Calculated properties

We ran r²SCAN+rVV10 on GaP(110) deposited on rhombohedral LaAlO3(10-14) and found that its work of separation is 1.58 J/m², its shortest distance across is 1.95 Å and its interface dipole is 1.70 eV.
When Rh3SnH [Pm-3m] is calculated with r²SCAN, the states at the Fermi level is 0.51 per eV per atom.
When Ag2CdSiSe2S2 [Fmm2] is calculated with r²SCAN, the rms displacement along one axis at 298 K (Ag) is 0.200 Å, the rms displacement along one axis at 298 K (Cd) is 0.150 Å, the rms displacement along one axis at 298 K (Si) is 0.106 Å, the rms displacement along one axis at 298 K (Se) is 0.137 Å and the rms displacement along one axis at 298 K (S) is 0.131 Å.
When La6SiP2Se3 [C2/m] is calculated with r²SCAN+rVV10, the bulk modulus is 73 GPa.
We ran PBEsol on Ti4SnC2Se [P-6m2] (under 20 GPa) and found that its volume is 12.5 Å³ per atom.
When NaInS2 [P3m1] is calculated with AM05, the elastic constant C11 is 80.28 GPa, the elastic constant C12 is 33.15 GPa, the elastic constant C13 is 22.82 GPa, the elastic constant C33 is 88.29 GPa and the elastic constant C44 is -5.41 GPa.
When YTiZn4 [F-43m] is calculated with r²SCAN, the absorption of a small sphere in water (400 to 700 nm) is 18 μm²/μm³ and the absorption of a small sphere in water (700 to 1350 nm) is 5.5 μm²/μm³.
When ZnInAsSe [R3m] is calculated with r²SCAN + SOC (remark: The undoped crystal's own electrons and holes change the coefficient by 10 μV/K or more up to 10¹⁹ per cm³ at 900 K, and the second set's often at heavier doping and lower temperature too. Those values hang on the gap, and on giving electrons and holes the same relaxation time. r2SCAN usually makes a gap too narrow. HSE06 gives these bands a gap of 0.90 eV), the undoped carriers of each sign (300 K) is 4.4e+13 per cm³, the undoped carriers of each sign (600 K) is 3.2e+16 per cm³ and the undoped carriers of each sign (900 K) is 4.2e+17 per cm³.